DFT results

- HgLi2Sc2Te5 in R3m, rhombohedral: r²SCAN+rVV10 cell volume (hexagonal axes) 819.6 Å³, number of atoms in the cell 30, volume per atom 27.32 Å³
- Ir2Mo3O12 in R-3c, rhombohedral: r²SCAN+U cell volume (hexagonal axes, Z = 6) 1778 Å³
- CaPdSn2 in Pnma, orthorhombic: r2SCAN meta-GGA cell volume 375.2 Å³, number of formula units Z 4, volume per atom 23.45 Å³
- Cr2Hf3N8Ti3 in Immm, orthorhombic: DFT (PBEsol) cell volume 321.1 Å³, number of formula units Z 2
- Co2O4Zn in I-4, tetragonal: r²SCAN+U cell volume 183.1 Å³, number of formula units Z 2
- Pd2Au3AgIn3 in P-62m: r2SCAN meta-GGA cell volume (9 atoms) 163.6 Å³
- V3W4 in R-3m, rhombohedral: DFT (PBEsol) cell volume (hexagonal axes, 21 atoms) 304.8 Å³
- Mg3Sc in Pm-3m, cubic: PET-OMat-S (machine-learned potential) cell volume (Z = 1) 91.87 Å³
- β-Ti3Au in Pm-3n: r2SCAN meta-GGA cell volume 131.8 Å³, number of formula units Z 2
- Au2InS4Sc in P2221, orthorhombic: MACE-MPA-0 (machine-learned potential) cell volume (16 atoms) 407.4 Å³
- HRhS2 in Pmn21, orthorhombic: rVV10 cell volume 130.3 Å³, number of atoms in the cell 8
- AgCuPd7Sn3 in Imm2, orthorhombic: r2SCAN meta-GGA cell volume (24 atoms) 385.5 Å³
- MoN4W in Pmm2, orthorhombic: r²SCAN+rVV10+SOC cell volume (6 atoms) 56.58 Å³
- Cu6NiPd12 in R-3, rhombohedral: r2SCAN meta-GGA cell volume (hexagonal axes) 784.9 Å³, number of atoms in the cell 57
- AlGaNSb in Pmc21, orthorhombic: DFT (PBEsol) cell volume 145.6 Å³, number of atoms in the cell 8, volume per atom 18.20 Å³
- CuAu-ordered InGaSb2 in P-4m2: DFT-LDA cell volume 121.4 Å³, number of formula units Z 1
- Pd: AM05 cell volume 58.16 Å³, number of atoms in the cell 4
- ThCr2Si2-type BaRu2As2 in I4/mmm: DFT (PBEsol) cell volume 208.3 Å³, number of formula units Z 2, volume per atom 20.83 Å³
- fluorite-type O2Sn in Fm-3m, cubic: r2SCAN meta-GGA cell volume 130.9 Å³, number of atoms in the cell 12, volume per atom 10.91 Å³
- Sc6Fe2Al in Immm: r2SCAN meta-GGA cell volume 733.7 Å³, number of formula units Z 4
- Pb5Bi2S8 in P-3m1: r2SCAN meta-GGA cell volume (Z = 1) 402.3 Å³, volume per atom 26.82 Å³
- O4TaTi in Cmmm, orthorhombic: DFT-LDA cell volume (Z = 2) 129.2 Å³, volume per atom 10.77 Å³
- Ca4N8NbTa3 in P63/mmc, hexagonal: r2SCAN meta-GGA cell volume (32 atoms) 383.7 Å³
- La2ScTiO6 in Fm-3m: DFT (PBE) cell volume (Z = 4) 516.8 Å³, volume per atom 12.92 Å³